DFT results

Zn2SnGeP4 [I-4], for T = 300 K
functional: r2SCAN
3rd-order/2nd-order force ratio in percent for thermal displacements with classical statistics: 16
4ph percentage of the scattering rate of heat-carrying modes: 10
coherence contribution to lattice thermal conductivity in percent: 0.00